DFT results

Cu3Ag (C2/m, no. 12) by r2SCAN → convex hull distance ΔE_hull 100 meV per atom, cohesive energy of the solid 3.54 eV atom⁻¹, D(E_F) 0.28 per eV per atom, bare Sommerfeld coefficient 2.60 mJ/(mol K²), crystal density 9.53 g cm⁻³
BaNi8P4 (I4/m, no. 87) by r2SCAN → convex hull distance ΔE_hull 5 meV per atom, cohesive energy of the solid 4.74 eV atom⁻¹, D(E_F) 0.57 per eV per atom, bare Sommerfeld coefficient 17.4 mJ/(mol K²), crystal density 6.93 g cm⁻³